Computed values

## IrPd₁₂Pt₃ (#123)
DFT-r2SCAN results
states at Fermi level with spin-orbit coupling: 1.61 per eV per atom

## BaMoF6 (R-3m)
r2SCAN+rVV10 results
formation energy: -3.34 eV/atom

## RbHfAsS (#160)
DFT-r2SCAN results
volume: 25.7 Å³/atom

## Ca₂P₂Se₆ (#14), T/K = 300
DFT-r2SCAN results
frequency below which heat is carried in 100 nm grains (50%): 35 cm-1
frequency below which heat is carried in 100 nm grains (90%): 110 cm-1

## Pd₃In (#221), -1.5% equibiaxial strain in (111)
DFT (LDA) results
remark: without LO-TO splitting
highest zone-center phonon: 227 cm-1

## LiLa₃GeS₇ (#173)
DFT-r2SCAN results
electrons per atom (filled shells, S 3p): 4.7
band centre from the valence band top (filled shells, S 3p): -1.95 eV

## Y2SeS (R-3m)
DFT-r2SCAN results
plasma frequency: 3.96 eV
rms Fermi velocity: 6.50 ×10⁵ m/s
resistivity times mean free path: 21.9 ×10⁻¹⁶ Ω m²
lowest plasma frequency: 2.70 eV
highest plasma frequency: 4.46 eV
resistivity times mean free path along best axis: 17.8 ×10⁻¹⁶ Ω m²

## SrGa₂NpBr₈ (#10)
r2SCAN+rVV10 results
distance to the next valence band of its spin: 0.09 eV

## RbTbSe₂ (#166), T/K = 600
r2SCAN+rVV10 results
frequency below which heat is carried in 100 nm grains (50%): 56 cm-1
frequency below which heat is carried in 100 nm grains (90%): 111 cm-1

## HfSi₃C₄ (#115)
DFT-HSE06 results
theoretical band gap: 1.41 eV

## aragonite CaCO₃, F dopant on an O site (F_O), 4c site (0.1, 0.25, 0.58)
r2SCAN with HSE06 band edges results
remark: further charges may be stable
zero phonon line (electron capture at charge 0): 3.36 eV
relaxation energy (electron capture at charge 0): 2.95 eV
mean phonon energy (electron capture at charge 0): 77 meV
lower bound on the Huang Rhys factor (electron capture at charge 0): 38.4
classical barrier to nonradiative capture (electron capture at charge 0): 0.01 eV

## Ni6GeAs (P4/mmm)
DFT-r2SCAN results
quadrupole coupling size (As): 7.96 MHz
highest NQR line (As): 3.98 MHz

## ScPbIO₆ (#149), neutral missing O atom (V_O), 27-atom simulation cell, with respect to the elemental phases
DFT-PBEsol results
formation energy: 1.89 eV

## Cd₃Hg₂Zn₃S₈ (#156), at a pressure of 4.5 GPa
DFT (LDA) results
theoretical smallest direct gap: 0.772 eV

## La2ZnNiO6 (C2/m)
r2SCAN+U results
remark: has imaginary modes
most imaginary phonon frequency: -17 cm-1
highest phonon frequency: 678 cm-1

## Al₂GeO₅ (#58), electron transport
HSE06+SOC results
Seebeck coefficient at 900 K (doping 1e+18 per cm³): -524 μV/K
Seebeck coefficient at 900 K (doping 1e+19 per cm³): -328 μV/K
Seebeck coefficient at 900 K (doping 1e+20 per cm³): -148 μV/K

## K₂Ca₂(CO₃)₃ (#146)
r2SCAN shifted to the HSE06 gap results
onset of direct absorption at 1 per μm: 7.15 eV
theoretical onset above band gap: 0.44 eV
onset of direct absorption at 10 per μm: 8.18 eV
direct absorption at 589 nm: 0.00 per μm
efficiency of an ideal solar cell 0.5 μm thick by direct absorption: 0.0 %

## Rb₃ICl₂ (#164)
r2SCAN+rVV10 results
theoretical least direct gap: 4.20 eV
theoretical band gap with spin-orbit coupling: 3.89 eV

## ordered PdSn₀.₅Si₀.₅ (#11)
DFT-HSE06 results
theoretical band gap: 0.00 eV

## SbNS₂Cl₆ (#71)
HSE06+D3 results
lowest optical phonon at the zone centre (negative if imaginary): 12.29 cm⁻¹

## FeTi₄(PO₄)₆ (#2)
r2SCAN+U results
formation energy: -2.76 eV/atom

## CrB-type YGe (#63)
SevenNet-0 (machine-learned potential) results
formation energy: -0.92 eV/atom

## Nb₃Cr₈Si₈ (#62)
DFT-r2SCAN results
magnetic moment: 0.00 μB/atom

## Ru3NiSi2 (P-4m2)
SCAN+rVV10 results
formation energy: -0.22 eV/atom